{"compound": "orthorhombic PrAsS", "space_group": "Pnma, #62", "method": "r²SCAN + spin-orbit coupling", "remark": "The undoped crystal's own electrons and holes change the coefficient by 10 μV/K or more up to 10¹⁸ per cm³ at 300 K, up to 10¹⁹ at 600 K and up to 10²⁰ at 900 K, and the second set's often at heavier doping and lower temperature too. Those values, of which some even have their sign reversed, hang on the gap, and on giving electrons and holes the same relaxation time. r2SCAN usually makes a gap too narrow. In the DFT code and without spin-orbit coupling, HSE06 gives these bands a gap of 0.05 eV", "undoped c-axis Seebeck coefficient at 300 K [μV K⁻¹]": 83, "undoped c-axis Seebeck coefficient at 600 K [μV K⁻¹]": 54, "undoped c-axis Seebeck coefficient at 900 K [μV K⁻¹]": 18}